Simulation summary

- CsRbV2N4 (F-43m, #216): HSE (remark: doubtful: it includes the strain energy of another functional's geometry) alloy formation enthalpy from the I-42d parent compounds RbVN2 and CsVN2 -1.063 meV/atom